{"formula": "monoclinic AgSb2O6", "sg": "No. 12", "xc": "r2SCAN", "density-of-states mass of conduction electrons [m₀]": 2.8, "CB effective density of states at 300 K [per cm³]": 1.2e+20, "splitting between the lowest CB and the next like-spin CB [eV]": 2.22, "effective mass of a hole (m*_h) [m₀]": 1.3, "density of states effective mass of holes [m₀]": 3.0, "effective density of states for holes at T = 300 K [per cm³]": 1.3e+20}
{"formula": "monoclinic Cs2LaPuSe4", "sg": "No. 10", "xc": "r²SCAN+rVV10", "density-of-states mass of conduction electrons [m₀]": 6.2, "CB effective density of states at 300 K [per cm³]": 3.8e+20, "splitting between the lowest CB and the next like-spin CB [eV]": 0.13, "E_CBM(opposite spin) − E_CBM [eV]": 0.71, "effective mass of a hole (m*_h) [m₀]": 1.8, "density of states effective mass of holes [m₀]": 1.7}
{"formula": "cubic Ca3AsN", "xc": "r2SCAN", "density-of-states mass of conduction electrons [m₀]": 0.63, "CB effective density of states at 300 K [per cm³]": 1.3e+19, "energy separation to the next conduction band [eV]": 0.00, "effective mass of a hole (m*_h) [m₀]": 0.41, "density of states effective mass of holes [m₀]": 0.77, "effective density of states for holes at T = 300 K [per cm³]": 1.7e+19}